Simulation summary

Within r²SCAN+U, NiInO3 (R3c) is found to have a total magnetic moment per atom of 0.20 μB per atom.
Within DFT (r2SCAN), InAlRuO6 (P-31c) (absolute temperature 600 K) (remark: metallic, and in good metals electrons carry most of the heat; the lattice part leaves out scattering by electrons, so may be too high) is found to have a lattice thermal conductivity of 4.5 W/m·K, a k_L (no isotope scattering) of 4.5 W/m·K, a κ_ph with boundary scattering for 100 nm grains of 3.5 W/m·K, a lattice heat diffusivity of 1.3 mm²/s, an isochoric heat capacity Cv of 3.51 MJ/(m³ K) and a heat-capacity-weighted mean anharmonic linewidth relative to frequency (%) of 3.2.
double perovskite Ba2MnMoO6 (Fm-3m) (at 300 K) was studied in r²SCAN+U, where its lattice thermal conductivity equals 3.6 W/m·K, its k_L (no isotope scattering) equals 3.7 W/m·K, its κ_ph with boundary scattering for 100 nm grains equals 2.9 W/m·K, its lattice heat diffusivity equals 1.5 mm²/s, its isochoric heat capacity Cv equals 2.48 MJ/(m³ K) and its heat-capacity-weighted mean anharmonic linewidth relative to frequency (%) equals 2.9.
MnIrGe (P-62m) was studied in DFT (r2SCAN), where its occupation n_4p per Ge atom equals 3.2 and its germanium 4p band centre (filled states only, Fermi level at zero) equals -4.50 eV.